Computed values

Formula & Space group & Case & Method & Remark & Result \\
\hline
Y$_2$V$_2$O$_7$ (yttrium vanadium oxide) & Fd$\bar{3}$m & - & r2SCAN+U & - & bulk-to-shear modulus ratio 2.17; compressional wave velocity 8.09 km/s; transverse sound velocity 4.32 km/s; mean sound velocity v$_m$ 4.83 km/s; Debye temperature 639 K; lower limit of lattice thermal conductivity 1.8 W m⁻¹ K⁻¹ \\
Mg$_{17}$In$_{12}$ intermetallic & I$\bar{4}$3m & - & r²SCAN & - & G 10.5 GPa; tensile modulus 29.3 GPa; Poisson's ratio ν 0.39; mass per unit volume 4.43 g/cm^3; bulk modulus −V(∂P/∂V) 45.2 GPa; universal anisotropy factor A$_U$ 0.93 \\
SrNi$_{12}$B$_6$ (strontium nickel boride) & R$\bar{3}$m & - & r²SCAN & - & mean net atomic charge of Sr from Bader analysis 1.42 e; mean net atomic charge of Ni from Bader analysis 0.02 e; mean net atomic charge of B from Bader analysis -0.28 e \\
CsBa2PuO5 & Immm & - & r²SCAN & - & volume 20.0 Å³ per atom \\
Pb7Se4Te3 & Immm & neutral H interstitial, 28-atom cell & GGA-PBEsol & - & calculated largest gap near E$_F$ 0.213 eV; calculated energy separation between the highest filled and lowest empty states 0.000 eV \\
Ta$_2$MoN$_2$ (tantalum molybdenum nitride) & P4/nmm & - & r²SCAN & - & ΔH$_f$ -0.95 eV/atom \\
Co2IrGa & F-43m & - & r²SCAN & - & Co 3d orbital occupancy per atom 7.7; centre of gravity of the occupied Co 3d states with respect to the Fermi energy -2.64 eV; Ir 5d orbital occupancy per atom 8.1; centre of gravity of the occupied Ir 5d states with respect to the Fermi energy -3.38 eV; Ga 4s orbital occupancy per atom 1.2; centre of gravity of the occupied Ga 4s states with respect to the Fermi energy -8.01 eV \\
Nd$_3$RuO$_7$ (neodymium ruthenium oxide) & Amm2 & at T = 300 K & r²SCAN & - & median phonon MFP for thermal transport 6.0 nm; median speed of heat-carrying phonons 2.7 km/s; median phonon lifetime (heat-carrying modes) 2.1 ps \\
YNbRh$_2$Bi$_2$ intermetallic & Pmn2$_1$ & - & r²SCAN & - & C$_{11}$ 188 GPa; C$_{12}$ 84.8 GPa; C$_{13}$ 80.5 GPa; C$_{22}$ 179 GPa; C$_{23}$ 79.5 GPa; C$_{33}$ 195 GPa \\
BaPd$_2$Zn$_2$ intermetallic & I4/mmm & - & r²SCAN & - & ΔH$_f$ -0.53 eV/atom \\
V3W3Al2 & Pmm2 & - & r²SCAN & - & total magnetic moment per atom 0.09 Bohr magnetons per atom \\
Nd$_2$AuP$_2$O & C2/m & - & r²SCAN & - & plasma frequency 1.13 eV; √⟨v_F²⟩ 3.84 ×10⁵ m/s; ρ$_{0λ}$ product 159 ×10⁻¹⁶ Ω m²; smallest intraband plasma frequency 0.69 eV; maximum plasma frequency 1.34 eV; product of resistivity and electron mean free path along the most favourable axis 118 ×10⁻¹⁶ Ω m² \\
CsLiCu$_2$Br$_4$ (cesium lithium copper bromide) & I222 & - & MACE-MPA-0+D3(BJ) (machine-learned potential) & - & frequency of the lowest Γ-point optical mode (negative values denote imaginary frequencies) 17.51 cm-1 \\
Li$_3$VO$_4$ (lithium orthovanadate) & Pmn2$_1$ & - & r²SCAN & - & K$_0$ 70 GPa \\
alpha-aluminum oxide & - & La$_{\mathrm{Al}}$–Zr$_{\mathrm{Al}}$ pair & HSE & - & binding energy for La$_{\mathrm{Al}}$[+2] + Zr$_{\mathrm{Al}}$[+1] -> (La$_{\mathrm{Al}}$–Zr$_{\mathrm{Al}}$)[+3] (energy released on pairing) -0.23 eV; binding energy for La$_{\mathrm{Al}}$[+1] + Zr$_{\mathrm{Al}}$[+1] -> (La$_{\mathrm{Al}}$–Zr$_{\mathrm{Al}}$)[+2] (energy released on pairing) 0.06 eV; binding energy for La$_{\mathrm{Al}}$[0] + Zr$_{\mathrm{Al}}$[+1] -> (La$_{\mathrm{Al}}$–Zr$_{\mathrm{Al}}$)[+1] (energy released on pairing) 0.37 eV; binding energy for La$_{\mathrm{Al}}$[0] + Zr$_{\mathrm{Al}}$[0] -> (La$_{\mathrm{Al}}$–Zr$_{\mathrm{Al}}$)[0] (energy released on pairing) 0.39 eV; binding energy for La$_{\mathrm{Al}}$[0] + Zr$_{\mathrm{Al}}$[−1] -> (La$_{\mathrm{Al}}$–Zr$_{\mathrm{Al}}$)[−1] (energy released on pairing) 0.76 eV \\
LaAuBi$_2$ intermetallic & P4/nmm & (101) face, Bi-terminated, with AuBi beneath & r2SCAN+rVV10 & - & Δz of surface Bi (positive away from the slab center) 0.01 Å \\
Ba$_2$CaFeV$_2$F$_{14}$ & C2/c & - & r2SCAN+U & - & Ba 5p orbital occupancy per atom 6.0; band center ε_5p − E$_{VBM}$ of occupied Ba states -12.07 eV; Fe 3d orbital occupancy per atom 6.1; band center ε_3d − E$_{VBM}$ of occupied Fe states -3.19 eV; V 3d orbital occupancy per atom 2.9; band center ε_3d − E$_{VBM}$ of occupied V states -2.80 eV \\
Ba$_2$Ca$_2$As$_2$O & I4/mmm & - & r²SCAN & - & frequency of the lowest Γ-point optical mode (negative values denote imaginary frequencies) 68.78 cm-1 \\
Sb$_{16}$Se$_3$ & R$\bar{3}$m & - & r2SCAN+rVV10 & - & G 25.8 GPa; tensile modulus 63.9 GPa; Poisson's ratio ν 0.24; mass per unit volume 6.42 g/cm^3; bulk modulus −V(∂P/∂V) 36.4 GPa; universal anisotropy factor A$_U$ 2.6 \\
Sc$_3$Ir$_2$Ag intermetallic & Cmmm & - & r2SCAN+rVV10 & - & density of states N(E) averaged over approximately E$_F$ ± 0.2 eV 0.477 states/eV per atom \\
NdNiP (neodymium nickel phosphide) & P6$_3$/mmc & - & r²SCAN & metallic, and in good metals electrons carry most of the heat & electron thermal conductivity k$_e$ at 300 K (WF law) 15 W m⁻¹ K⁻¹; bulk-to-shear modulus ratio 2.11; compressional wave velocity 5.31 km/s; transverse sound velocity 2.86 km/s; mean sound velocity v$_m$ 3.19 km/s; Debye temperature 361 K; lower limit of lattice thermal conductivity 0.88 W m⁻¹ K⁻¹ \\
Pb$_2$SeTe & R$\bar{3}$m & under biaxial strain of -1.5% in the (0001) plane & CHGNet 0.3.0 (machine-learned potential) & without LO-TO splitting & ω$_{max}$(Γ) 104 cm-1 \\
MgHgO2 & R-3m & +2% uniaxial strain along [1-100] & DD-RSH-CAM & - & calculated lowest direct band-gap energy E$_{dir}$ 4.639 eV \\
CsAlSiO4 & Pna21 & at 300 K & r²SCAN & - & cubic anharmonic force as a percentage of the harmonic force at classical thermal displacements 14 \\